IrPd5 (P-6m2) | r²SCAN | DOS(EF) (with SOC) 1.41 per eV per atom
EuPa2O6 (P-3m1) | r²SCAN | DOS(EF) (with SOC) 0.90 per eV per atom
Au14SnGe (Amm2) | r²SCAN | DOS(EF) (with SOC) 0.28 per eV per atom
Sc3PtAg2 (P4/mmm) | r²SCAN | DOS(EF) (with SOC) 0.63 per eV per atom